Calculated properties

Within r2SCAN+rVV10, amorphous Ta44Si31Hf25 oxide (remark: a learned potential made the glass) is found to have a Cahill-Pohl minimum thermal conductivity at 300 K of 0.78 W/(m K), a Cahill-Pohl minimum thermal conductivity at high temperature of 0.84 W/(m K), a longitudinal speed of sound of 4.13 km/s and a transverse speed of sound of 2.31 km/s.
Within r2SCAN+rVV10, amorphous Hf54Al46 oxynitride with 44% N (remark: a learned potential made the glass) is found to have a Cahill-Pohl minimum thermal conductivity at 300 K of 1.1 W/(m K), a Cahill-Pohl minimum thermal conductivity at high temperature of 1.2 W/(m K), a longitudinal speed of sound of 5.57 km/s and a transverse speed of sound of 2.94 km/s.
glassy 73.5TiO2·16.9Ta2O5·3.6Nb2O5·6BaO was studied in r2SCAN+rVV10 (remark: a learned potential made the glass), where its Cahill-Pohl minimum thermal conductivity at 300 K equals 0.96 W/(m K), its Cahill-Pohl minimum thermal conductivity at high temperature equals 1.1 W/(m K), its longitudinal speed of sound equals 5.02 km/s and its transverse speed of sound equals 2.72 km/s.
glassy 81.5SnO2·8.7In2O3·9.8ZnO was studied in r2SCAN+rVV10 (remark: a learned potential made the glass), where its Cahill-Pohl minimum thermal conductivity at 300 K equals 0.97 W/(m K), its Cahill-Pohl minimum thermal conductivity at high temperature equals 1.1 W/(m K), its longitudinal speed of sound equals 5.23 km/s and its transverse speed of sound equals 2.73 km/s.
Within r2SCAN+rVV10, glassy 43.9In2O3·34.5ZnO·21.6WO3 (remark: a learned potential made the glass) is found to have a Cahill-Pohl minimum thermal conductivity at 300 K of 0.85 W/(m K), a Cahill-Pohl minimum thermal conductivity at high temperature of 0.93 W/(m K), a longitudinal speed of sound of 4.63 km/s and a transverse speed of sound of 2.29 km/s.
Within r2SCAN+rVV10, amorphous Pb50Bi30Te20 oxide (remark: a learned potential made the glass) is found to have a Cahill-Pohl minimum thermal conductivity at 300 K of 0.35 W/(m K), a Cahill-Pohl minimum thermal conductivity at high temperature of 0.36 W/(m K), a longitudinal speed of sound of 2.25 km/s and a transverse speed of sound of 1.21 km/s.
glassy 77TiO2·9.8Nb2O5·5.2Ga2O3·8ZrO2 was studied in r2SCAN+rVV10 (remark: a learned potential made the glass), where its Cahill-Pohl minimum thermal conductivity at 300 K equals 1.1 W/(m K), its Cahill-Pohl minimum thermal conductivity at high temperature equals 1.3 W/(m K), its longitudinal speed of sound equals 6.12 km/s and its transverse speed of sound equals 3.21 km/s.
glassy 58.8SiO2·17.6K2O·23.5GeO2 was studied in r2SCAN+rVV10 (remark: a learned potential made the glass; the cells have voids), where its Cahill-Pohl minimum thermal conductivity at 300 K equals 0.75 W/(m K), its Cahill-Pohl minimum thermal conductivity at high temperature equals 0.81 W/(m K), its longitudinal speed of sound equals 4.28 km/s and its transverse speed of sound equals 2.50 km/s.
Within r2SCAN+rVV10, glassy 60ZrO2·40BaO (remark: a learned potential made the glass) is found to have a Cahill-Pohl minimum thermal conductivity at 300 K of 0.74 W/(m K), a Cahill-Pohl minimum thermal conductivity at high temperature of 0.80 W/(m K), a longitudinal speed of sound of 4.60 km/s and a transverse speed of sound of 2.29 km/s.
glassy Si30B42N21H7 (2.657 g/cm3) was studied in r2SCAN+rVV10 (remark: a learned potential made the glass), where its Cahill-Pohl minimum thermal conductivity at 300 K equals 1.7 W/(m K), its Cahill-Pohl minimum thermal conductivity at high temperature equals 2.6 W/(m K), its longitudinal speed of sound equals 10.1 km/s and its transverse speed of sound equals 5.81 km/s.
Within r2SCAN+rVV10, amorphous Hf58Sr29Al7Zr6 oxide (remark: a learned potential made the glass) is found to have a Cahill-Pohl minimum thermal conductivity at 300 K of 0.80 W/(m K), a Cahill-Pohl minimum thermal conductivity at high temperature of 0.86 W/(m K), a longitudinal speed of sound of 4.35 km/s and a transverse speed of sound of 2.35 km/s.
Within r2SCAN+rVV10, glassy 58GeO2·42SiO2 (remark: a learned potential made the glass) is found to have a Cahill-Pohl minimum thermal conductivity at 300 K of 0.81 W/(m K), a Cahill-Pohl minimum thermal conductivity at high temperature of 0.87 W/(m K), a longitudinal speed of sound of 4.42 km/s and a transverse speed of sound of 2.67 km/s.